Calculated properties

DFT-r2SCAN run on Ge2 Ir3 Si1 Ti3 (space group P-62m) finished: formation energy from the elements = -0.9 eV per atom
r2SCAN with HSE06's shift run on amorphous 70.1SiO2·29.9Al2O3 (remark: a learned potential made the glass) finished: calculated optical band gap (Tauc) = 6.317 eV, refractive index at a wavelength of 633 nm = 1.548
r2SCAN+rVV10 run on C1 Co1 Y2 (space group Immm) finished: L* value = 74, CIE 1976 a* coordinate = -1, colour coordinate b* = 7, chroma (C*ab) = 7
r2SCAN+rVV10 run on Ag2 S2 Se2 Sn1 Sr1 (space group C2) finished: hydrostatic pressure coefficient of the energy gap = -42.7 meV/GPa, calculated band-gap deformation potential dE_g/d ln V = 1.74 eV, calculated derivative of the smallest direct gap with respect to ln V = 1.46 eV, bulk modulus (K) = 40.9 GPa
DFT-r2SCAN run on alpha-quartz silica, P at the Si position paired with a H interstitial (remark: the host may rearrange around P_Si–H_i(-2)) finished: transition level ε(0/−2) measured from the VBM = 6.20 eV
r2SCAN+rVV10 run on Li1 Mo2 Na1 O12 V2 (space group C2/m) finished: formation energy from the elements = -2.3 eV per atom
DFT-HSE06 run on Al1 Sr2 Te5 Y1 (space group Cmc21), Al antisite on the Y site finished: acceptor ionization energy (0/−1) = 1.64 eV, transition level ε(0/−1) measured down from the CBM = 0.13 eV
MACE-MPA-0 (machine-learned potential) run on IrPt4 (space group I4/m), -1% uniaxial strain along [110] finished: E_strain = 0.960 meV/atom, axial stress under uniaxial loading (tensile positive) = -2.021 GPa
DFT-HSE06 run on C5 Si4 Zr1 (space group I-4) finished: lowest q = 0 optical phonon frequency ν_opt (minus sign if imaginary) = 235.1 1/cm
DFT-HSE06 run on palladium(II) chloride (PdCl2), neutral Cl vacancy in a sheet, 36-atom cell, Pd-rich finished: formation energy = 1.1 eV
DD-r2SCANH with spin-orbit coupling run on LiInSi2O6 (space group C2/c) finished: calculated band gap = 7.7 eV
r2SCAN+rVV10 run on Cl10 Co1 Y6 (space group P-1) finished: hole effective mass at 10° from [01−1] = 1.2 m_0, hole effective mass at 7° from [1−1−1] = 2.1 m_0, hole effective mass at 24° from [111] = 4.2 m_0
r2SCAN+rVV10 run on Te4 Y1 Zr1 (space group P2/m) finished: Drude plasma energy ħΩ_p = 2.98 eV, Fermi velocity vF (rms) = 5.20 ×10⁵ m/s, ρ·λ = 30.8 ×10⁻¹⁶ Ω m², minimum unscreened plasma frequency = 2.44 eV, maximum Drude plasma frequency = 3.31 eV, resistivity × MFP along the best axis = 25.4 ×10⁻¹⁶ Ω m²
DFT-r2SCAN run on Ca3 Ge1 Pt3 (space group C2/m) finished: V/N = 22 Å^3/atom
DFT-PBEsol run on Li1 S2 Y1 (space group P3m1) finished: lowest q = 0 optical phonon frequency ν_opt (minus sign if imaginary) = 153.2 1/cm, average high-frequency dielectric constant = 5.271, orientationally averaged refractive index in the long-wavelength limit = 2.296, extraordinary minus ordinary refractive index = -0.343
r2SCAN+SOC run on Al1 Ge1 Te3 (space group P-31m), p-type conduction (remark: The undoped crystal's own electrons and holes change the coefficient by 10 μV/K or more up to 10¹⁸ per cm³ at 900 K, and the second set's often at heavier doping and lower temperature too. Those values hang on the gap, and on giving electrons and holes the same relaxation time. r2SCAN usually makes a gap too narrow. HSE06 gives these bands a gap of 1.39 eV) finished: thermopower at 900 K for a doping level of 1e+18 cm⁻³ = 668 μV/K, thermopower at 900 K for a doping level of 1e+19 cm⁻³ = 513 μV/K, thermopower at 900 K for a doping level of 1e+20 cm⁻³ = 324 μV/K, thermopower at 900 K for a doping level of 1e+21 cm⁻³ = 163 μV/K
r2SCAN+rVV10 run on C9H19O4PSi (space group P21) finished: V/N = 9 Å^3/atom
DD-RSH-CAM run on Al1 Ga3 P4 (space group I-42m), P vacancy (remark: further charges may be stable) finished: transition level ε(+3/+1) measured from the VBM = 0.22 eV, transition level ε(+3/+1) measured down from the CBM = 2.15 eV, transition level ε(+1/−1) measured from the VBM = 1.40 eV, transition level ε(+1/−1) measured down from the CBM = 0.97 eV
DFT-r2SCAN run on Au4 Ba3 Pd4 (space group I-43m) finished: Re εr at 633 nm wavelength = -3.0, absorptive part ε2 of the complex permittivity for 633 nm light = 18
WC run on A15 V3Ir finished: DOS within ~0.2 eV of EF = 0.677 states/eV per atom
DFT-r2SCAN run on spinel magnesium gallate finished: calculated band gap = 4.1 eV
r2SCAN+rVV10 run on Cl6 Mg1 Sc1 Tl1 (space group P-31c) finished: formation energy from the elements = -2.1 eV per atom
r2SCAN+rVV10 run on YSbSe3 (space group R-3) finished: electron density-of-states effective mass = 4.1 m_0, Nc at 300 K = 2.1e+20 cm^-3, energy distance from the lowest conduction band to the next = 0.01 eV, effective hole mass = 0.68 m_0, density of states effective mass of holes = 0.70 m_0, effective density of states at the valence band edge at 300 K = 1.5e+19 cm^-3
DFT-r2SCAN run on In4 Na1 Se5 (space group I4/m) finished: mass per unit volume = 5.96 g/cm3, ΔE vs. competing phases = 85 meV/atom, cohesion energy = 3.06 eV per atom, electronic density of states at the Fermi level N(EF) = 0.31 per eV per atom